Calculations on tetragonal BaRuIrP2 (I-4m2, No. 119) with r²SCAN yield a Vzz at the P nucleus of -2.76 ×10²¹ V/m² and a P quadrupolar asymmetry parameter ηQ of 0.85. Calculations on BaTeO4 (Pbcn) with r²SCAN yield a Vzz at the Ba nucleus of -10.8 ×10²¹ V/m², a Ba quadrupolar asymmetry parameter ηQ of 0.89, a magnitude of CQ(Ba) of 61.7 MHz, a highest Ba NQR frequency of 34.7 MHz, a Vzz at the Te nucleus of 11.4 ×10²¹ V/m² and a Te quadrupolar asymmetry parameter ηQ of 0.49. With r²SCAN, we obtain for orthorhombic CoIr3 (Pmm2, No. 25) a Vzz at the Co nucleus of 0.67 ×10²¹ V/m², a magnitude of CQ(Co) of 6.75 MHz and a highest Co NQR frequency of 1.43 MHz. Calculations on tetragonal MgZr3Rh2 (P4mm, No. 99) with r²SCAN yield a Vzz at the Mg nucleus of 0.14 ×10²¹ V/m², a Mg quadrupolar asymmetry parameter ηQ of 0.00, a magnitude of CQ(Mg) of 0.670 MHz and a highest Mg NQR frequency of 0.201 MHz. Calculations on monoclinic Cs2Al2O3F2 (C2/m, No. 12) with r²SCAN yield a Vzz at the Al nucleus of 2.75 ×10²¹ V/m², an Al quadrupolar asymmetry parameter ηQ of 0.03, a magnitude of CQ(Al) of 9.74 MHz, a highest Al NQR frequency of 2.92 MHz, a Vzz at the F nucleus of 5.13 ×10²¹ V/m² and a F quadrupolar asymmetry parameter ηQ of 0.02. With r²SCAN, we obtain for rhombohedral ordered Hf0.75Zr0.25Al2 (R3m, No. 160) a Vzz at the Zr nucleus of 0.28 ×10²¹ V/m², a Zr quadrupolar asymmetry parameter ηQ of 0.00, a magnitude of CQ(Zr) of 1.21 MHz and a highest Zr NQR frequency of 0.363 MHz. Calculations on hexagonal Gd2Fe2I (P6_3/mmc, No. 194) with r²SCAN yield a Vzz at the I nucleus of 11.9 ×10²¹ V/m², an I quadrupolar asymmetry parameter ηQ of 0.00, a magnitude of CQ(I) of 197 MHz and a highest I NQR frequency of 59.2 MHz. Calculations on tetragonal MnTiSnO6 (P4_2nm, No. 102) with r²SCAN+U yield a Vzz at the Mn nucleus of -0.66 ×10²¹ V/m², a Mn quadrupolar asymmetry parameter ηQ of 0.85, a magnitude of CQ(Mn) of 5.28 MHz, a highest Mn NQR frequency of 1.43 MHz, a Vzz at the Ti nucleus of 2.08 ×10²¹ V/m² and a Ti quadrupolar asymmetry parameter ηQ of 0.85.